First-principles data

- trigonal Ni₁₂Y₂P₇ (space group P-3): DFT (r2SCAN) theoretical band-gap energy 0.00 eV
- TbZn12 (space group I4/mmm): DFT (r2SCAN) shear elastic modulus 61.5 GPa, modulus of elasticity 152 GPa, Poisson's coefficient ν 0.24, crystallographic density D_x 7.99 g/cm^3, hydrostatic bulk modulus 95.2 GPa, universal elastic anisotropy (A_U) 0.18
- rhombohedral Bi₂Sn₄P (space group R-3m): r²SCAN+rVV10 σ_abs/V for a small spherical nanoparticle in water at λ = 400–700 nm 5.9 μm²/μm³, σ_abs/V for a small spherical nanoparticle in water at λ = 700–1350 nm 1.4 μm²/μm³
- monoclinic KFeSe₂O₈ (space group C2/m): r²SCAN+U principal component of the electric field gradient at the potassium site -2.05 ×10²¹ V/m², quadrupole asymmetry parameter for potassium 0.08, K NQCC (absolute value) 2.98 MHz, K NQR frequency ν_NQR (highest line) 1.49 MHz, principal component of the electric field gradient at the iron site 1.95 ×10²¹ V/m², quadrupole asymmetry parameter for iron 0.82